{"formula": "LaAuCdAs2", "sg": "P3m1, No. 156", "xc": "DFT (LDA)", "average volume per atom [A^3/atom]": 23}
{"formula": "Ag2IrBr6", "sg": "R-3, No. 148", "xc": "HSE06+D3(BJ)", "average volume per atom [A^3/atom]": 25}
{"formula": "CsKPdS2", "sg": "Imm2, No. 44", "xc": "r2SCAN+rVV10", "average volume per atom [A^3/atom]": 27}
{"formula": "Ba2Cu2CrF12", "sg": "P-1, No. 2", "xc": "r2SCAN+U", "average volume per atom [A^3/atom]": 13}
{"formula": "SrMn2F6", "sg": "P-31m, No. 162", "xc": "BEEF-vdW", "average volume per atom [A^3/atom]": 16}
{"formula": "MnPt6In", "sg": "Fm-3m, No. 225", "xc": "DFT (r2SCAN)", "average volume per atom [A^3/atom]": 16}
{"formula": "Ba2Ag2SeTeF2", "sg": "P4mm, No. 99", "case": "under biaxial strain of +3% in the (100) plane", "xc": "PBEsol+D3(BJ)", "average volume per atom [A^3/atom]": 22}
{"formula": "NpBi2", "sg": "Cmce", "xc": "DFT-PBEsol", "average volume per atom [A^3/atom]": 29}
{"formula": "C13H11NO", "sg": "P-1, No. 2", "xc": "r2SCAN+rVV10", "average volume per atom [A^3/atom]": 9}
{"formula": "β-InSe", "case": "-1% uniaxial deformation along [0001]", "xc": "DFT (LDA)", "average volume per atom [A^3/atom]": 28}
{"formula": "TaZrCN", "sg": "Pmm2, No. 25", "xc": "PET-OMat-S (machine-learned potential)", "average volume per atom [A^3/atom]": 12}
{"formula": "Li4Mn3O8", "sg": "C2/m, No. 12", "xc": "r2SCAN+U", "average volume per atom [A^3/atom]": 9}